Calculated properties

Calculations on MnFePd6 (P4/mmm, no. 123) with DFT (r2SCAN) yield a unit-cell volume of 116.7 Å³ and a number of formula units Z of 1.